{"formula": "low quartz (O₂Si)", "case": "Zr–vacancy complex (ZrSi–VSi)", "xc": "HSE", "remark": "Zr_Si–v_Si(-2) can rearrange into a lower defect; Zr_Si–v_Si(-2) may not be converged; Zr_Si–v_Si can rearrange into a lower defect", "net spin moment (charge -2) [μB]": 0}
{"formula": "bixbyite In₂O₃", "case": "Si–Zr complex (SiIn–ZrIn)", "xc": "HSE", "net spin moment (charge +2) [μB]": 0}
{"formula": "cubic O₃Y₂", "case": "Al–vacancy complex (AlY–VY)", "xc": "HSE", "remark": "the host may rearrange around Al_Y–v_Y(-1)", "net spin moment (charge -1) [μB]": 0}
{"formula": "zinc-blende InP", "sg": "F-43m, cubic", "case": "Be–vacancy complex (BeIn–VP)", "xc": "HSE", "net spin moment (charge +2) [μB]": 0, "net spin moment (charge 0) [μB]": 0}
{"formula": "C", "sg": "Fd-3m, cubic", "case": "Sn–Sn complex (SnC–SnC)", "xc": "HSE", "remark": "Sn_C–Sn_C(0) may not be converged", "net spin moment (charge 0) [μB]": 0}
{"formula": "Si2N2O", "sg": "Cmc21", "case": "B on Si's site next to a vacancy of N", "xc": "HSE", "remark": "B_Si–v_N(+2) can rearrange into a lower defect; B_Si–v_N can rearrange into a lower defect", "net spin moment (charge +2) [μB]": 0}
{"formula": "diamond cubic Si", "case": "Pt–Sn complex (PtSi–SnSi)", "xc": "HSE", "net spin moment (charge +2) [μB]": 0, "net spin moment (charge +1) [μB]": 1, "net spin moment (charge -1) [μB]": 1}
{"formula": "GaInO₄Zn", "sg": "P2/m, monoclinic", "case": "Sn–W complex (SnGa–WIn), an ordered alloy", "xc": "HSE", "remark": "Sn_Ga–W_In(+2) can rearrange into a lower defect", "net spin moment (charge +2) [μB]": 2}
{"formula": "HfSiO4", "sg": "I41/amd", "case": "Ti on Hf's site next to a vacancy of Hf", "xc": "HSE", "remark": "Ti_Hf–v_Hf(-4) may not be converged", "net spin moment (charge -4) [μB]": 0}
{"formula": "rutile O₂Sn", "sg": "P4₂/mnm, tetragonal", "case": "Al–Sb complex (AlSn–SbSn)", "xc": "HSE", "net spin moment (charge +1) [μB]": 1, "net spin moment (charge 0) [μB]": 0}
{"formula": "β-Si3N4", "sg": "P63/m", "case": "Ti on Si's site next to interstitial H", "xc": "HSE", "net spin moment (charge +1) [μB]": 0, "net spin moment (charge 0) [μB]": 1, "net spin moment (charge -1) [μB]": 0, "net spin moment (charge -2) [μB]": 1}
{"formula": "rutile O₂Ti", "case": "vacancy on the O sublattice (VO)", "xc": "HSE", "remark": "sensitive to the host's soft mode", "net spin moment (charge +2) [μB]": 0, "net spin moment (charge +1) [μB]": 1, "net spin moment (charge 0) [μB]": 2}
{"formula": "zinc-blende SeZn", "case": "N–N complex (NSe–NSe)", "xc": "HSE", "net spin moment (charge +3) [μB]": 1, "net spin moment (charge -2) [μB]": 0}
{"formula": "beta-Ga₂O₃", "sg": "C2/m, monoclinic", "case": "Fe–Li complex (FeGa–LiGa)", "xc": "HSE", "net spin moment (charge +1) [μB]": 6, "net spin moment (charge 0) [μB]": 5, "net spin moment (charge -1) [μB]": 4, "net spin moment (charge -2) [μB]": 5}
{"formula": "α-Al₂O₃", "sg": "R-3c, rhombohedral", "case": "Cl–F complex (ClO–FO)", "xc": "HSE", "net spin moment (charge +2) [μB]": 0, "net spin moment (charge 0) [μB]": 0, "net spin moment (charge -2) [μB]": 0}
{"formula": "monoclinic O₂Zr", "sg": "P2₁/c, monoclinic", "case": "Ca–Ta complex (CaZr–TaZr)", "xc": "HSE", "remark": "the host may rearrange around Ca_Zr–Ta_Zr(+1)", "net spin moment (charge +1) [μB]": 0}
{"formula": "fluorite CaF₂", "case": "La–Na complex (LaCa–NaCa)", "xc": "HSE", "remark": "the host may rearrange around La_Ca–Na_Ca(-2)", "net spin moment (charge -2) [μB]": 0}
{"formula": "CuAu-I ordered InGaAs2", "sg": "P-4m2", "case": "Si on In's site next to Si on In's site, an ordered alloy", "xc": "HSE", "net spin moment (charge +2) [μB]": 0}